First-principles data

r2SCAN run on Sr2ZnBiN (space group P4/mmm) finished: energy above hull (E_hull) = 120 meV per atom, cohesive energy of the solid = 3.14 eV/atom, D(EF) = 0.16 per eV per atom, Sommerfeld constant without mass enhancement = 1.85 mJ/(mol K²), theoretical density = 6.36 g/cc, formation enthalpy with spin-orbit coupling = -0.713 eV/atom